formula & space group & functional & result \\
\hline
YFe$_8$Al$_4$ & I4/mmm, No. 139 & DFT-r2SCAN & cell volume (26 atoms) 364.3 Å³ \\
SmRh & Pm$\bar{3}$m, No. 221 & DFT-r2SCAN & cell volume (2 atoms) 42.14 Å³; volume per atom 21.07 Å³ \\
In4As3Sb & R3m & HSEsol & cell volume (hexagonal axes) 700.0 Å³; number of atoms in the cell 24 \\
K2CoO3 & Cmce & DFT-r2SCAN & cell volume (Z = 8) 810.7 Å³ \\
Cu$_5$Au$_7$Sn & Imm2, No. 44 & DFT-r2SCAN & cell volume 419.9 Å³; number of atoms in the cell 26 \\
Rb$_2$YScSe$_3$S & Pm, No. 6 & DFT (LDA) & cell volume 211.2 Å³; number of atoms in the cell 8 \\
Fe$_2$Co & Fmmm, No. 69 & MEAM (force field) & cell volume (Z = 4) 138.1 Å³ \\
Ba$_2$CaO$_3$ & P$\bar{3}$m1, No. 164 & DFT-r2SCAN & cell volume 111.7 Å³; number of atoms in the cell 6; volume per atom 18.62 Å³ \\
MgBeSi$_2$P$_4$ & I$\bar{4}$, No. 82 & DFT-r2SCAN & cell volume (16 atoms) 300.2 Å³ \\
Ga$_2$AlIn$_2$N$_5$ & R3m, No. 160 & DFT-HSE06 & cell volume (hexagonal axes) 383.0 Å³; number of atoms in the cell 30; volume per atom 12.77 Å³ \\
PtAu$_5$In$_4$ & P3m1, No. 156 & DFT-PBE & cell volume 214.9 Å³; number of atoms in the cell 10; volume per atom 21.49 Å³ \\
FeIrBr$_6$ & P$\bar{3}$1c, No. 163 & r2SCAN+U+rVV10 & cell volume (16 atoms) 425.1 Å³ \\